| Crystal | Space group | Functional | Result |
|---|---|---|---|
| TaAu3 | I4/mmm | DFT-PBEsol | unit cell volume (8 atoms) 135.3 Å³ |
| Hg4BeS4Se | No. 160 | DFT-PBEsol | unit cell volume (hexagonal axes) 707.5 Å³; number of formula units Z 3 |
| Sm2Pd2Pb | No. 127 | DFT-r2SCAN | unit cell volume 233.8 Å³; number of atoms in the cell 10 |
| KBa4Sb3O | No. 140 | DFT-r2SCAN | unit cell volume (Z = 4) 1323 Å³ |
| CsNa2FeF6 | No. 12 | r2SCAN+U | unit cell volume 381.2 Å³; number of formula units Z 2; volume per atom 19.06 Å³ |
| NbVB6 | No. 8 | DFT-r2SCAN | unit cell volume 134.7 Å³; number of formula units Z 2 |
| Ge2BiIn3Te8 | No. 6 | rev-vdW-DF2 | unit cell volume 428.8 Å³; number of atoms in the cell 14 |
| Ga2Sb2SeSTe4 | No. 44 | DFT-PBEsol | unit cell volume 521.1 Å³; number of atoms in the cell 20; volume per atom 26.06 Å³ |
| rhodochrosite (MnCO3) | R-3c | vdW-DF2 | unit cell volume (hexagonal axes, Z = 6) 327.3 Å³ |
| Hf2NbAg | P4/mmm | rev-vdW-DF2 | unit cell volume 77.76 Å³; number of atoms in the cell 4 |
| spinel Y2CdS4 | Fd-3m | r2SCAN+D3(BJ)-ATM | unit cell volume (Z = 8) 1408 Å³; volume per atom 25.13 Å³ |
| BaCaSb2N2 | No. 115 | PET-MAD-S 1.6 (machine-learned potential) | unit cell volume 132.6 Å³; number of formula units Z 1 |
| CsKAs2F12 | No. 2 | PET-MAD-S 1.6 (machine-learned potential) | unit cell volume 245.1 Å³; number of formula units Z 1 |
| NdCu2Ge2 | I4/mmm | DFT-PBEsol | unit cell volume 170.1 Å³; number of atoms in the cell 10 |
| YMnInO5 | Pnma | r2SCAN+U | unit cell volume 379.2 Å³; number of atoms in the cell 32 |
| SrYSnSb3 | No. 6 | DFT-r2SCAN | unit cell volume 2344 Å³; number of atoms in the cell 72; volume per atom 32.56 Å³ |
| cadmium telluride | - | BLYP | unit cell volume (8 atoms) 301.7 Å³ |
| 1T-hafnium diselenide | - | rev-vdW-DF2 | unit cell volume (3 atoms) 74.65 Å³ |
| nickel trifluoride | No. 10 | r2SCAN+U+rVV10 | unit cell volume (Z = 2) 105.5 Å³ |
| AuAlS3 | No. 9 | PET-OMat-S (machine-learned potential) | unit cell volume (Z = 4) 413.8 Å³ |
| PdB | No. 62 | PET-OMAD-S (machine-learned potential) | unit cell volume 81.91 Å³; number of atoms in the cell 8; volume per atom 10.24 Å³ |
| V5RuSi2 | No. 115 | DFT-PBEsol | unit cell volume (Z = 1) 99.99 Å³; volume per atom 12.50 Å³ |
| Mg2SnO4 | C2/m | PET-OMat-S (machine-learned potential) | unit cell volume 169.3 Å³; number of formula units Z 2 |
| B2 MgY | - | DFT-HSE06 | unit cell volume 55.45 Å³; number of atoms in the cell 2 |
| La2CoSi | No. 11 | DFT-r2SCAN | unit cell volume 202.2 Å³; number of atoms in the cell 8 |
| Ti2Co8NiGa | No. 156 | DFT-PBEsol | unit cell volume 137.6 Å³; number of formula units Z 1; volume per atom 11.46 Å³ |
| Na3HTe | No. 194 | DFT-r2SCAN | unit cell volume (Z = 2) 212.0 Å³ |
| YScNiCu | No. 38 | DFT-r2SCAN | unit cell volume (Z = 2) 150.8 Å³; volume per atom 18.85 Å³ |
| B3N2P | Imm2 | DFT-r2SCAN | unit cell volume 92.68 Å³; number of formula units Z 2; volume per atom 7.724 Å³ |
| PbLu2S4 | No. 227 | DFT-r2SCAN | unit cell volume 3022 Å³; number of atoms in the cell 112; volume per atom 26.98 Å³ |
| YNi3Zn9 | No. 12 | DFT-r2SCAN | unit cell volume 365.0 Å³; number of formula units Z 2; volume per atom 14.04 Å³ |
| Nb2W4IrPt | No. 6 | DFT-r2SCAN | unit cell volume (8 atoms) 128.8 Å³; volume per atom 16.10 Å³ |